Simulation summary

According to the RPA on the bulk modulus (on r²SCAN's orbitals), K2NaYF6 [Fm-3m] has a bulk modulus K calculated within the RPA of 41 GPa.
According to the RPA on the bulk modulus (on r²SCAN's orbitals), Hf2Ir6B [Fm-3m] has a bulk modulus K calculated within the RPA of 300 GPa.
At the the RPA on the bulk modulus (on r²SCAN's orbitals) level, As3W2 [C2/m] shows a bulk modulus K calculated within the RPA of 150 GPa.